First-principles data

| Crystal | Symmetry | Functional | Result |
|---|---|---|---|
| K4SeSO6 | P3m1, #156 | GGA-PBEsol | unit cell volume (Z = 1) 220.3 Å³ |
| platinum diarsenide | P-3m1, #164 | PBE+D3(BJ) | unit cell volume 54.09 Å³; number of atoms in the cell 3 |
| ZrTi2O6 | Cm, #8 | HSE06 | unit cell volume (18 atoms) 206.3 Å³ |
| HfCrN2 | P-6m2 | PET-OMat-S (machine-learned potential) | unit cell volume (Z = 1) 39.46 Å³; volume per atom 9.865 Å³ |
| RuNiSi4 | R-3m | MACE-MPA-0 (machine-learned potential) | unit cell volume (hexagonal axes) 258.7 Å³; number of formula units Z 3 |
| Zn2Al2O5 | Ima2, #46 | GGA-PBEsol | unit cell volume (Z = 4) 353.3 Å³; volume per atom 9.814 Å³ |
| Zr2Ti3N5 | I4/mmm | GGA-PBE | unit cell volume (20 atoms) 216.1 Å³; volume per atom 10.80 Å³ |
| CaZrTi2O7 | C2, #5 | HSE06 | unit cell volume 309.0 Å³; number of formula units Z 2 |